Within r²SCAN+rVV10, double-layer Ca(OH)2 (remark: this method failed a lab check: normal stiffness) is found to have a normal stiffness of 118 GPa/nm. bilayer CaHBr was studied in r²SCAN+rVV10 (remark: this method failed a lab check: normal stiffness), where its normal stiffness equals 34.0 GPa/nm. Within r²SCAN+rVV10, double-layer Sb2Se3 is found to have a normal stiffness of 41.6 GPa/nm, a shear stiffness of 17.2 GPa/nm and a vertical distance between the layers' facing surface atoms of 2.83 Å. bilayer YPS4 was studied in r²SCAN+rVV10, where its normal stiffness equals 36.2 GPa/nm, its shear stiffness equals 14.4 GPa/nm and its vertical distance between the layers' facing surface atoms equals 1.667 Å. Within r²SCAN+rVV10, double-layer CaPSe3 is found to have a normal stiffness of 37.6 GPa/nm, a shear stiffness of 13.8 GPa/nm and a vertical distance between the layers' facing surface atoms of 3.22 Å. Within r²SCAN+rVV10, bilayer HfNBr (group 59) (remark: this method failed a lab check: normal stiffness) is found to have a normal stiffness of 37.3 GPa/nm. Within r²SCAN+rVV10, bilayer NaInI4O12 (remark: this method failed a lab check: normal stiffness) is found to have a normal stiffness of 97.2 GPa/nm.